HSE06 gives InHf2Te4 (P2/m, #10) a formation energy of -0.81 eV per atom.
r2SCAN+rVV10 gives TiO2(112) (I4_1/amd) with a cubic SrPd2(100) overlayer a shortest distance across of 2.22 Å and an interface dipole of -2.88 eV.
HSE06 gives Rh2Pt9Zn (P4/mmm) a calculated band gap of 0.00 eV.
r2SCAN predicts that AuNiAs4 (P2_1/c, #14) has a permittivity at 633 nm (ε1) of 8.8 and a permittivity at 633 nm (ε2) of 33.
PBEsol gives YMn2Si2 (I4/mmm) a resistivity at 300 K (a) of 32 μΩ cm and a resistivity at 300 K (c) of 26 μΩ cm.
r2SCAN gives SnAg2Se3 (Cc, #9) a volume of 26.8 Å³ per atom.
r2SCAN gives CsNaThF6 (P-3) an electrons per atom (filled shells, Cs 5p) of 5.9, a band centre from the valence band top (filled shells, Cs 5p) of -4.17 eV, an electrons per atom (filled shells, Th 6d) of 1.1, a band centre from the valence band top (filled shells, Th 6d) of -2.21 eV, an electrons per atom (filled shells, Th 5f) of 0.5 and a band centre from the valence band top (filled shells, Th 5f) of -1.30 eV.
HSE06 + SOC predicts that holes in NaOH·H2O (Pbca) (remark: The holes are so heavy that they may hop rather than move in bands, which the calculation assumes) has a Seebeck coefficient at 300 K (doping 1e+18 per cm³) of 816 μV/K, a Seebeck coefficient at 300 K (doping 1e+19 per cm³) of 618 μV/K, a Seebeck coefficient at 300 K (doping 1e+20 per cm³) of 421 μV/K and a Seebeck coefficient at 300 K (doping 1e+21 per cm³) of 233 μV/K.
PBEsol+DMFT predicts that a neutral vacancy on the Co sublattice (V_Co) in CoRu5 (R32, #155) (supercell of 24 atoms) has a largest lasting moment of a d shell in the paramagnet of 0.316 μB and a largest instantaneous moment of a d shell of 1.588 μB.
LDA predicts that distrontium germanide (Fm-3m, #225) has a shear modulus (Hill average) of 18.53 GPa, a Young's modulus (Hill average) of 46.76 GPa, an elastic constant C11 of 68.79 GPa, an elastic constant C12 of 14.67 GPa and an elastic constant C44 of 14.32 GPa.
r2SCAN+U shifted to the HSE06 gap predicts that TaCoSr4O8 (Cmmm, #65) has an onset of direct absorption at 1 per μm of 4.37 eV, a calculated onset above band gap of 0.56 eV, an onset of direct absorption at 10 per μm of 4.79 eV, a direct absorption at 589 nm of 0.00 per μm and an efficiency of an ideal solar cell 0.5 μm thick by direct absorption of 0.0 %.
r2SCAN predicts that KRbAs2O6 (C2/c, #15) has an energy above hull of 6 meV/atom, a cohesive energy of 4.10 eV/atom and a density of 3.65 g/cm³.
r2SCAN gives PtPd3Mn2 (Cmmm, #65) a permittivity at 633 nm (ε1) of 1.0 and a permittivity at 633 nm (ε2) of 28.
r2SCAN gives RhNi2MnN (P4/mmm, #123) an electrons per atom (filled shells, N 2p) of 4.3 and a band centre from the Fermi level (filled shells, N 2p) of -6.30 eV.
r2SCAN predicts that Ta4GeC2S (P-6m2, #187) has a field gradient Vzz (Ge) of -10.5 ×10²¹ V/m², a field gradient's asymmetry (Ge) of 0.00, a quadrupole coupling size (Ge) of 49.9 MHz, a highest NQR line (Ge) of 8.31 MHz, a field gradient Vzz (C) of 0.22 ×10²¹ V/m² and a field gradient's asymmetry (C) of 0.00.
HSE06 + SOC gives Bi2GeSe4 (R-3m) a undoped Seebeck coefficient (a, 300 K) of -115 μV/K, a undoped Seebeck coefficient (a, 600 K) of -58 μV/K, a undoped Seebeck coefficient (a, 900 K) of -30 μV/K, a undoped Seebeck coefficient (c, 600 K) of 224 μV/K and a undoped Seebeck coefficient (c, 900 K) of 324 μV/K.